DFT results

DFT-PBEsol predicts that BaPbCa2Te4 (P4/mmm, tetragonal) has a conventional cell volume of 279.0 Å³ and a number of atoms in the cell of 8.
DFT-r2SCAN predicts that Ca5Mg4(AsO4)6 (I4122) has a conventional cell volume (156 atoms) of 1884 Å³.
PET-OMat-S+D3(BJ) (machine-learned potential) gives Ga5AlP4As2 (Cm) a conventional cell volume (Z = 2) of 504.8 Å³ and a volume per atom of 21.03 Å³.
DFT-r2SCAN predicts that Zr5NbC2N4 (Amm2, orthorhombic) has a conventional cell volume of 320.1 Å³ and a number of formula units Z of 2.
DFT-r2SCAN predicts that ThGeO4 (I41/amd) has a conventional cell volume (Z = 4) of 345.4 Å³.
r2SCAN+rVV10 predicts that BaSb2As (C2) has a conventional cell volume of 516.0 Å³ and a number of formula units Z of 4.
DFT-PBE gives Cd2AsCl (P3m1) a conventional cell volume (Z = 1) of 124.8 Å³.
DFT-r2SCAN gives Sc13N15 (P4/mmm, tetragonal) a conventional cell volume (Z = 1) of 331.2 Å³ and a volume per atom of 11.83 Å³.